First-principles data

Task: estimate the DFT (r2SCAN) result for InRhO₃ perovskite.
Answer: mass density 8.00 g/cm3

Q: What does r²SCAN+rVV10 give for amorphous Al48Zr31La21 oxide (remark: a learned potential made the glass)?
A: The ρ is 4.73 g/cm3.

Q: What does DFT (r2SCAN) give for Ga₂GeS (I4̄2d)?
A: The mass density is 4.59 g/cm3, the energy above the convex hull of competing phases is 10 meV/atom and the cohesive energy (E_coh) is 3.50 eV atom⁻¹.

Task: estimate the r²SCAN+rVV10 result for ZrWMoO₇ (P1).
Answer: mass density 6.74 g/cm3, energy above the convex hull of competing phases 79 meV/atom, cohesive energy (E_coh) 6.67 eV atom⁻¹ and DOS at the Fermi level 0.08 per eV per atom

Task: estimate the DFT (r2SCAN) result for PdZn₅ (P6̄2m).
Answer: mass density 8.62 g/cm3, energy above the convex hull of competing phases 23 meV/atom, cohesive energy (E_coh) 2.16 eV atom⁻¹ and DOS at the Fermi level 0.25 per eV per atom

Q: What does DFT (r2SCAN) give for LiGa₄GeO₈ (F4̄3m)?
A: The mass density is 5.55 g/cm3, the energy above the convex hull of competing phases is 158 meV/atom, the cohesive energy (E_coh) is 4.73 eV atom⁻¹ and the DOS at the Fermi level is 0.11 per eV per atom.

Task: estimate the hybrid DFT (HSE06) result for WO₂ (Pbcn).
Answer: mass density 11.05 g/cm3 and energy above the convex hull of competing phases 64 meV/atom
Measurements on WO2 (monoclinic, P21/c) find a density of 10.82 g/cm³ (X-ray density).

Task: estimate the DFT (r2SCAN) result for PtBe₇Sn₈As₁₆ (I4̄).
Answer: mass density 5.53 g/cm3, energy above the convex hull of competing phases 61 meV/atom, cohesive energy (E_coh) 3.47 eV atom⁻¹ and DOS at the Fermi level 0.10 per eV per atom

Q: What does DFT (r2SCAN) give for Mn₂Ni₂H (Cmce)?
A: The mass density is 7.35 g/cm3, the energy above the convex hull of competing phases is 35 meV/atom, the cohesive energy (E_coh) is 3.82 eV atom⁻¹ and the DOS at the Fermi level is 0.35 per eV per atom.

Task: estimate the DFT (r2SCAN) result for Sc₃Mn₃Al₇Si₅ (P6₃/mmc).
Answer: mass density 3.95 g/cm3, cohesive energy (E_coh) 4.37 eV atom⁻¹ and DOS at the Fermi level 0.139 per eV per atom

Q: What does r²SCAN+rVV10 give for amorphous Si58Al33Sr9 oxide (remark: a learned potential made the glass)?
A: The ρ is 2.73 g/cm3.

Task: estimate the DFT (r2SCAN) result for Al₂In₂NAsSb₂ (Fmm2).
Answer: mass density 5.232 g/cm3, average nearest-neighbor distance 2.272 Å, unit-cell edge length a 8.156 Å, cell parameter along the b axis 8.355 Å, lattice parameter c 11.48 Å and mean bond length between the N site and its 4 nearest neighbours 2.090 Å

Task: estimate the DFT (r2SCAN) result for Ba₃Al₃N₅ (P1̄).
Answer: mass density 5.25 g/cm3, energy above the convex hull of competing phases 42 meV/atom and cohesive energy (E_coh) 4.89 eV atom⁻¹

Q: What does hybrid DFT (HSE06) give for BaGaSb (P3m1)?
A: The mass density is 5.628 g/cm3, the average nearest-neighbor distance is 2.993 Å, the unit-cell edge length a is 4.583 Å, the lattice parameter c is 5.334 Å and the mean bond length at the Sb site for 3-fold coordination is 2.846 Å.

Q: What does r²SCAN+rVV10 give for Au₂MoO₄(CO₂) (I4̄c2)?
A: The mass density is 6.25 g/cm3, the energy above the convex hull of competing phases is 196 meV/atom and the cohesive energy (E_coh) is 4.93 eV atom⁻¹.

Task: estimate the r²SCAN+rVV10 result for amorphous Al-Ca-Si-O-N (cation ratio Al:Ca:Si = 66:20:14, N/(N+O) = 0.17) (remark: a learned potential made the glass).
Answer: ρ 2.969 g/cm3, modulus of elasticity in tension 131.631 GPa, ⟨CN_cation⟩ 4.602, avg. bond length 1.956 Å and formation energy -2.874 eV atom⁻¹